Ge4 Pb3 Si1 (Amm2, no. 38)
functional: AM05
cell volume: 466.9 Å³
number of atoms in the cell: 16

Bi2 Hf1 O6 Pb1 (R3, no. 146)
functional: hybrid DFT (HSE06)
cell volume (hexagonal axes): 485.3 Å³
number of formula units Z: 3

C1 N3 Ta1 Zr3 (Amm2, no. 38)
functional: r²SCAN+SOC
cell volume (Z = 2): 190.2 Å³

C3 Hf2 Zr1 (Immm, no. 71)
functional: DFT-PBE
cell volume (Z = 2): 153.3 Å³

Li4Pt21Cu14 (C2/m)
functional: DFT (r2SCAN)
cell volume (Z = 2): 1071 Å³

N1 Se1 Zr1 (P21/m, no. 11)
functional: r²SCAN+rVV10
cell volume: 242.2 Å³
number of atoms in the cell: 12
volume per atom: 20.18 Å³

Ge2 Si9 Sn1 (Cm, no. 8)
functional: PET-OMat-S (machine-learned potential)
cell volume (Z = 2): 528.0 Å³

Cl5 Cs2 F1 Nb1 (I4mm, no. 107)
functional: r²SCAN+rVV10
cell volume (Z = 2): 526.7 Å³
volume per atom: 29.26 Å³

Al3 Co1 Ir2 (P4/mmm, no. 123)
functional: HISS
cell volume (6 atoms): 76.38 Å³

Al3 Ni2 V1 (P4/mmm, no. 123)
functional: rVV10
cell volume: 77.47 Å³
number of atoms in the cell: 6
volume per atom: 12.91 Å³

Ti2WPd3Ge3 (Amm2)
functional: r²SCAN+SOC
cell volume: 276.9 Å³
number of atoms in the cell: 18
volume per atom: 15.38 Å³

CuGaGeS4 (I-4)
functional: r²SCAN+rVV10
cell volume: 276.8 Å³
number of atoms in the cell: 14